Calculated properties

Crystal	Space group	Case	Method	Result
Al$_{5}$Fe$_{2}$Ti	I4/mmm, #139	-	DFT-r2SCAN	E above hull 22 meV/atom; cohesion energy 4.32 eV/atom; DOS at the Fermi level 0.47 per eV per atom; unrenormalized Sommerfeld coefficient γ$_{0}$ 8.88 mJ/(mol K²); density 4.33 g/cm³
PtBaSi$_{2}$	R$\bar{3}$m, #166	-	DFT-r2SCAN	E above hull 39 meV/atom; cohesion energy 5.04 eV/atom; DOS at the Fermi level 0.32 per eV per atom; unrenormalized Sommerfeld coefficient γ$_{0}$ 3.04 mJ/(mol K²); density 7.21 g/cm³; ΔH$_{f}$ (incl. SOC) -0.774 eV/atom
Zn$_{3}$Fe$_{3}$Sc$_{6}$BC$_{2}$	C2/m, #12	-	PBEsol+DMFT	electronic specific-heat coefficient γ 16.43 mJ/(mol K²)
Ru$_{2}$Mg$_{3}$La$_{2}$	C2/m, #12	-	DFT-r2SCAN	E above hull 73 meV/atom; cohesion energy 3.81 eV/atom; DOS at the Fermi level 0.49 per eV per atom; unrenormalized Sommerfeld coefficient γ$_{0}$ 8.12 mJ/(mol K²); density 5.57 g/cm³
ordered Mg$_{0.5}$Zn$_{0.5}$S	P$\bar{4}$m2, #115	-	r2SCAN, harmonic, at constant volume	harmonic heat capacity at 298 K by r2SCAN 44.2 J/(mol K)
Sr3AlTi2O9	P-3m1	-	DFT-r2SCAN	E above hull 25 meV/atom; cohesion energy 6.19 eV/atom; DOS at the Fermi level 0.28 per eV per atom; unrenormalized Sommerfeld coefficient γ$_{0}$ 10.1 mJ/(mol K²); density 5.05 g/cm³
L21 GaCo$_{2}$Hf	-	under uniaxial strain of -2% in the [111] direction	PBEsol+DMFT	electronic specific-heat coefficient γ 24.656 mJ/(mol K²)
IrPdGe4	P4/mmm	-	PBEsol+DMFT	electronic specific-heat coefficient γ 4.434 mJ/(mol K²)